{"compound": "BaSr2P2O8", "space_group": "R-3m", "method": "a calculation of effective masses (r²SCAN on HSE06's structure, without spin-orbit coupling)", "vertical energy spacing from the valence band edge to the next band below [eV]": 0.00}